Computed values

Compound; Symmetry; Functional; Result
CuPd2S4; Fd-3m; DFT-r2SCAN; "E_above_hull 44 meV/atom; cohesive energy 3.74 eV per atom; density of states at the Fermi energy 0.60 per eV per atom; bare Sommerfeld coefficient 9.87 mJ/(mol K²); D_calc 5.47 g/cm³"
VSiO2; R-3m; PBEsol+DMFT; Sommerfeld coefficient γ 11.916 mJ/(mol K²)
Cr5Pb; Cmmm; PBEsol+DMFT; Sommerfeld coefficient γ 40.080 mJ/(mol K²)
BaRhPdSb2; P4/nmm; DFT-r2SCAN; "E_above_hull 32 meV/atom; cohesive energy 4.15 eV per atom; density of states at the Fermi energy 0.63 per eV per atom; bare Sommerfeld coefficient 7.45 mJ/(mol K²); D_calc 8.16 g/cm³; formation energy per atom including spin-orbit coupling -0.807 eV per atom"